First-principles data

| Crystal | Space group | Case | Method | Result |
|---|---|---|---|---|
| wurtzite AlN | - | complex formed by a Sc-on-Al substitution and a H interstitial | r2SCAN | transition level above valence band (+1/-1) 2.59 eV |
| AuNbSe4 | C2/m | - | r2SCAN+rVV10 | density 7.22 g/cm³; energy above competing phases 17 meV/atom; cohesive energy 4.11 eV/atom; states at Fermi level 0.10 per eV per atom |
| Mn3GaC | Pm-3m, #221 | - | r2SCAN | states at the Fermi level per eV per atom of its element (Mn 3d) 0.58; states at the Fermi level per eV per atom of its element (Ga 4s) 0.028; states at the Fermi level per eV per atom of its element (Ga 4p) 0.18; states at the Fermi level per eV per atom of its element (C 2p) 0.17 |
| In3AlO6 | R-3 | (10-11) surface, ending in half a plane of In over O and O and, on the other side, ending in half a plane of In over O and InO2 | r2SCAN | mean surface energy 1.55 J/m²; filled surface states above valence top 1.17 eV; empty surface states below conduction bottom 0.39 eV; mean tensile surface stress averaged over directions 1.3 N/m |
| Hf3MoC3N | Amm2, #38 | - | AM05 | density of states within about 0.2 eV of the Fermi level 0.339 states/eV per atom |
| Ba2OTe | P4/nmm, #129 | Te vacancy, in the growth regime where the defect forms most readily | r2SCAN+rVV10 with HSE06 band edges | formation energy with Fermi level in mid gap -0.97 eV |
| Ni5Rh4Zn | C2/m, #12 | - | r2SCAN | magnetic moment 0.71 μB/atom |
| Ta4SiC2As | P-6m2, #187 | - | r2SCAN | states at the Fermi level per eV per atom of its element (Ta 5d) 0.36; states at the Fermi level per eV per atom of its element (Si 3p) 0.11; states at the Fermi level per eV per atom of its element (C 2p) 0.056; states at the Fermi level per eV per atom of its element (As 4s) 0.013; states at the Fermi level per eV per atom of its element (As 4p) 0.087 |